CsNa2YCl6 (cesium sodium yttrium chloride) (space group R3) by DFT (r2SCAN) -> frequency of the lowest Γ-point optical mode (negative values denote imaginary frequencies) 38.42 cm^-1, average electronic part of the relative permittivity 2.538, isotropically averaged refractive index n(λ → ∞) 1.593, ne − no -0.007
NbVB2 (niobium vanadium boride) (space group Pmc21) by PET-OMat-S (machine-learned potential) -> frequency of the lowest Γ-point optical mode (negative values denote imaginary frequencies) 211.8 cm^-1
CaRu2O6 (calcium ruthenium oxide) (space group P-31m) by SevenNet-l3i5 (machine-learned potential) -> frequency of the lowest Γ-point optical mode (negative values denote imaginary frequencies) 120.5 cm^-1
InGaSSe (space group R3m) by MACE-MPA-0+D3(BJ) (machine-learned potential) -> frequency of the lowest Γ-point optical mode (negative values denote imaginary frequencies) 26.44 cm^-1
CaAgPO4 (space group I-4) by r2SCAN+D3(BJ) -> frequency of the lowest Γ-point optical mode (negative values denote imaginary frequencies) 66.40 cm^-1, average electronic part of the relative permittivity 2.662, isotropically averaged refractive index n(λ → ∞) 1.632, ne − no -0.018
intermetallic Nb4Ru3Al (space group P4/mmm) by DFT (PBEsol) -> frequency of the lowest Γ-point optical mode (negative values denote imaginary frequencies) 46.49 cm^-1
CsAgCdO2 (cesium silver cadmium oxide) (space group C2/m) by hybrid DFT (HSE06) -> frequency of the lowest Γ-point optical mode (negative values denote imaginary frequencies) 17.42 cm^-1
Y3AsBi2 (space group P-3m1), on the lattice of Y3PBi2 by hybrid DFT (HSE06) -> frequency of the lowest Γ-point optical mode (negative values denote imaginary frequencies) 74.48 cm^-1
AlScN2 (aluminum scandium nitride) (space group C2/m), -1.5% biaxial strain in the (100) plane by DFT (PBEsol) -> frequency of the lowest Γ-point optical mode (negative values denote imaginary frequencies) 199.2 cm^-1
SrCaTe2 (strontium calcium telluride) (space group R-3m) by DFT (PBEsol) -> frequency of the lowest Γ-point optical mode (negative values denote imaginary frequencies) 87.50 cm^-1, average lattice thermal conductivity at 300 K 6.207 W/mK, phonon thermal conductivity κph in the plane normal to c at 300 K 6.097 W/mK, lattice thermal conductivity κL along c at 300 K 6.428 W/mK, Tr(κL)/3 at 300 K with zero isotopic mass variance 6.396 W/mK
intermetallic AgAuSn (space group R-3m) by AM05 -> frequency of the lowest Γ-point optical mode (negative values denote imaginary frequencies) 45.32 cm^-1
Hf3S4Te2 (space group C2/m), -2% biaxial strain in the (100) plane by r2SCAN+D3(BJ) -> frequency of the lowest Γ-point optical mode (negative values denote imaginary frequencies) 13.37 cm^-1